{"formula": "molybdenum iron boride (MoFe2B4)", "sg": "Immm, orthorhombic", "xc": "r²SCAN", "total magnetic moment per formula unit [μB]": 0.00}